DFT results

compound  space group  method  remark  mixing enthalpy with respect to P21/c SiSSe and P21/c GeSSe [meV/atom]
ordered Si0.25Ge0.75SSe  #1  HSE12  doubtful: it includes the strain energy of another functional's geometry  -0.235